DFT results

HSE06+SOC gives electron transport in Ag₃PSe₄ (space group I4̄2m) a Seebeck coefficient (1e+18 cm⁻³ doping, 600 K) of -342 uV/K, a Seebeck coefficient (1e+19 cm⁻³ doping, 600 K) of -163 uV/K and a Seebeck coefficient (1e+20 cm⁻³ doping, 600 K) of -61 uV/K. r²SCAN+SOC gives hole carriers in C₄H₅AgN₂ (space group P2₁/c) a Seebeck coefficient (1e+18 cm⁻³ doping, 600 K) of 740 uV/K, a Seebeck coefficient (1e+19 cm⁻³ doping, 600 K) of 542 uV/K, a Seebeck coefficient (1e+20 cm⁻³ doping, 600 K) of 344 uV/K and a Seebeck coefficient (1e+21 cm⁻³ doping, 600 K) of 149 uV/K. HSE06+SOC gives hole carriers in SrLa₂S₂F₄ (space group I4/mmm) a Seebeck coefficient (1e+18 cm⁻³ doping, 600 K) of 626 uV/K, a Seebeck coefficient (1e+19 cm⁻³ doping, 600 K) of 428 uV/K, a Seebeck coefficient (1e+20 cm⁻³ doping, 600 K) of 239 uV/K and a Seebeck coefficient (1e+21 cm⁻³ doping, 600 K) of 93 uV/K. HSE06+SOC gives electron transport in AgZnInTe₃ (space group Cm) a Seebeck coefficient (1e+18 cm⁻³ doping, 600 K) of -294 uV/K, a Seebeck coefficient (1e+19 cm⁻³ doping, 600 K) of -131 uV/K and a Seebeck coefficient (1e+20 cm⁻³ doping, 600 K) of -89 uV/K. HSE06+SOC gives electron transport in Bi₃AlO₆ (space group Cmc2₁) a Seebeck coefficient (1e+18 cm⁻³ doping, 600 K) of -680 uV/K, a Seebeck coefficient (1e+19 cm⁻³ doping, 600 K) of -482 uV/K, a Seebeck coefficient (1e+20 cm⁻³ doping, 600 K) of -285 uV/K and a Seebeck coefficient (1e+21 cm⁻³ doping, 600 K) of -98 uV/K. HSE06+SOC predicts that electron transport in Y₂CdGe₂ (space group P4/mbm) has a Seebeck coefficient (1e+18 cm⁻³ doping, 600 K) of 1 uV/K, a Seebeck coefficient (1e+19 cm⁻³ doping, 600 K) of 1 uV/K, a Seebeck coefficient (1e+20 cm⁻³ doping, 600 K) of 1 uV/K and a Seebeck coefficient (1e+21 cm⁻³ doping, 600 K) of 3 uV/K. r²SCAN+SOC gives electron transport in BaNbO₃ (space group P6₃/mmc) (remark: The undoped crystal's own electrons and holes change the coefficient by 10 μV/K or more up to 10¹⁹ per cm³ at 300 K, up to 10²⁰ at 600 K and up to 10²¹ at 900 K, and the second set's often at heavier doping and lower temperature too. Those values, of which some even have their sign reversed, hang on the gap, and on giving electrons and holes the same relaxation time. r2SCAN usually makes a gap too narrow. HSE06 gives these bands a gap of 0.84 eV) a Seebeck coefficient (1e+18 cm⁻³ doping, 600 K) of 52 uV/K, a Seebeck coefficient (1e+19 cm⁻³ doping, 600 K) of 36 uV/K, a Seebeck coefficient (1e+20 cm⁻³ doping, 600 K) of -106 uV/K and a Seebeck coefficient (1e+21 cm⁻³ doping, 600 K) of -109 uV/K. HSE06+SOC gives electrons in Pt5InP (space group P4/mmm) a Seebeck coefficient (1e+18 cm⁻³ doping, 600 K) of -2 uV/K, a Seebeck coefficient (1e+19 cm⁻³ doping, 600 K) of -2 uV/K, a Seebeck coefficient (1e+20 cm⁻³ doping, 600 K) of -2 uV/K and a Seebeck coefficient (1e+21 cm⁻³ doping, 600 K) of -8 uV/K. r²SCAN+SOC gives holes in InGa7O12 (space group P-1) a Seebeck coefficient (1e+18 cm⁻³ doping, 600 K) of 806 uV/K, a Seebeck coefficient (1e+19 cm⁻³ doping, 600 K) of 608 uV/K, a Seebeck coefficient (1e+20 cm⁻³ doping, 600 K) of 410 uV/K and a Seebeck coefficient (1e+21 cm⁻³ doping, 600 K) of 212 uV/K. HSE06+SOC gives electron transport in AgCuCdGeSe₄ (space group I4̄) a Seebeck coefficient (1e+18 cm⁻³ doping, 600 K) of -292 uV/K, a Seebeck coefficient (1e+19 cm⁻³ doping, 600 K) of -126 uV/K and a Seebeck coefficient (1e+20 cm⁻³ doping, 600 K) of -50 uV/K. HSE06+SOC gives hole carriers in Sr₆Mg₇H₂₆ (space group C2/m) a Seebeck coefficient (1e+18 cm⁻³ doping, 600 K) of 681 uV/K, a Seebeck coefficient (1e+19 cm⁻³ doping, 600 K) of 483 uV/K, a Seebeck coefficient (1e+20 cm⁻³ doping, 600 K) of 284 uV/K and a Seebeck coefficient (1e+21 cm⁻³ doping, 600 K) of 79 uV/K. HSE06+SOC gives hole carriers in NaZnZr₂F₁₁ (space group C2/m) a Seebeck coefficient (1e+18 cm⁻³ doping, 600 K) of 770 uV/K, a Seebeck coefficient (1e+19 cm⁻³ doping, 600 K) of 571 uV/K, a Seebeck coefficient (1e+20 cm⁻³ doping, 600 K) of 373 uV/K and a Seebeck coefficient (1e+21 cm⁻³ doping, 600 K) of 174 uV/K. HSE06+SOC gives hole carriers in barite-type BaCrO₄ a Seebeck coefficient (1e+18 cm⁻³ doping, 600 K) of 811 uV/K, a Seebeck coefficient (1e+19 cm⁻³ doping, 600 K) of 613 uV/K, a Seebeck coefficient (1e+20 cm⁻³ doping, 600 K) of 415 uV/K and a Seebeck coefficient (1e+21 cm⁻³ doping, 600 K) of 221 uV/K. r²SCAN+SOC predicts that electron transport in Ag₂MgSnS₄ (space group I4̄) has a Seebeck coefficient (1e+18 cm⁻³ doping, 600 K) of -388 uV/K, a Seebeck coefficient (1e+19 cm⁻³ doping, 600 K) of -200 uV/K and a Seebeck coefficient (1e+20 cm⁻³ doping, 600 K) of -68 uV/K. HSE06+SOC predicts that electron transport in Sr₂SnTe₃ (space group Immm) has a Seebeck coefficient (1e+18 cm⁻³ doping, 600 K) of -568 uV/K, a Seebeck coefficient (1e+19 cm⁻³ doping, 600 K) of -371 uV/K, a Seebeck coefficient (1e+20 cm⁻³ doping, 600 K) of -182 uV/K and a Seebeck coefficient (1e+21 cm⁻³ doping, 600 K) of -42 uV/K. r²SCAN+SOC predicts that hole carriers in V₂O₅ (space group P2₁/c) (remark: The holes are so heavy that they may hop rather than move in bands, which the calculation assumes) has a Seebeck coefficient (1e+18 cm⁻³ doping, 600 K) of 845 uV/K, a Seebeck coefficient (1e+19 cm⁻³ doping, 600 K) of 647 uV/K, a Seebeck coefficient (1e+20 cm⁻³ doping, 600 K) of 448 uV/K and a Seebeck coefficient (1e+21 cm⁻³ doping, 600 K) of 250 uV/K.